Compound & Symmetry & Theory & Result \\
\hline
Sc$_{2}$SSe$_{2}$ & Immm & PBEsol & conventional cell volume (Z = 2) 222.8 Å³ \\
BaSr$_{3}$Ir$_{4}$ & Pm & r²SCAN & conventional cell volume 228.8 Å³; number of formula units Z 1 \\
downeyite (SeO$_{2}$) & - & r²SCAN & conventional cell volume 364.1 Å³; number of atoms in the cell 24 \\
MgY$_{6}$Ag & P$\bar{6}$m2 & PBE+SOC & conventional cell volume (8 atoms) 231.6 Å³ \\
CoHfF6 & Fm-3m & PBEsol & conventional cell volume (32 atoms) 514.0 Å³; volume per atom 16.06 Å³ \\
MnNi$_{15}$Zn$_{4}$ & P4/mmm & r²SCAN & conventional cell volume 220.6 Å³; number of atoms in the cell 20 \\
Fe$_{3}$Co$_{4}$ & R$\bar{3}$m & LDA & conventional cell volume (hexagonal axes, Z = 3) 201.3 Å³; volume per atom 9.584 Å³ \\
CaVAs2O8 & C2/m & PBEsol & conventional cell volume 305.8 Å³; number of atoms in the cell 24; volume per atom 12.74 Å³ \\